Simulation summary

[DFT-HSE06] SrIrO3 in Cmcm: cell volume = 244.0 Å³, number of formula units Z = 4
[rSCAN] Bi₂Al₄AsSb in P4̄2m, No. 111: cell volume = 232.9 Å³, number of formula units Z = 1
[r2SCAN+D3(BJ)] C₁₆H₁₂N₈S₂ in P1̄, No. 2: cell volume (38 atoms) = 385.2 Å³
[r2SCAN+rVV10] Pd₆ScGe₂ in P6̄2m, No. 189: cell volume (9 atoms) = 137.0 Å³
[DFT-r2SCAN] PdLuGe in Imm2, No. 44: cell volume (36 atoms) = 665.6 Å³
[SevenNet-0 (machine-learned potential)] TaNbC2 in P-6m2: cell volume (4 atoms) = 53.12 Å³, volume per atom = 13.28 Å³
[r2SCANh] SnMgCu₂Te₄ in I4̄2m, No. 121: cell volume (16 atoms) = 478.2 Å³
[DFT-PBEsol] Sn5S3Se2 in Immm: cell volume (20 atoms) = 494.7 Å³
[r2SCAN+rVV10] TlGaTe2 in I4/mcm: cell volume = 492.2 Å³, number of formula units Z = 4
[DFT-PBEsol] Ca2ScNbO6 in P4/mmm: cell volume = 127.7 Å³, number of atoms in the cell = 10
[DFT-r2SCAN] thenardite-type cadmium orthosilicate: cell volume = 700.6 Å³, number of atoms in the cell = 56, volume per atom = 12.51 Å³
[PET-MAD-S 1.6 (machine-learned potential)] ordered ZnSi₀.₇₅Ge₀.₂₅N₂ in P1, No. 1: cell volume (16 atoms) = 168.6 Å³